We ran r²SCAN on the copper zinc rhodium oxide CuZn2RhO4 (R-3m, no. 166) and found that its calculated density is 6.35 g cm⁻³, its E_compound − E_competing phases is 21 meV atom⁻¹ and its cohesive energy per atom is 4.15 eV/atom. We ran r²SCAN on Sc2Re3Al (P63/mmc) and found that its calculated density is 10.97 g cm⁻³, its E_compound − E_competing phases is -19 meV atom⁻¹, its cohesive energy per atom is 6.15 eV/atom and its DOS at the Fermi level is 0.62 per eV per atom.